Computed values

We ran PBEsol on Ti2TaNbB8 (Pmmm) and found that its unit cell volume is 104.6 Å³ and its number of formula units Z is 1. When ordered Hf0.5Ti0.5O2 (F-43m) is calculated with LDA, the unit cell volume (24 atoms) is 631.1 Å³. When MgO (Fm-3m) is calculated with rev-vdW-DF2, the unit cell volume (Z = 4) is 75.25 Å³ and the volume per atom is 9.406 Å³. When Pb2HgSSe2 (I4mm) is calculated with PET-OMAD-S (machine-learned potential), the unit cell volume is 307.5 Å³ and the number of formula units Z is 2.